Calculated properties

| Formula | Symmetry | Theory | First-neighbor distance r(Ir–Al) [Å] | First-neighbor distance r(Mg–Ir) [Å] |
|---|---|---|---|---|
| intermetallic MgIr$_2$Al$_2$ | P4/mbm | r2SCAN meta-GGA | 2.54 | 2.74 |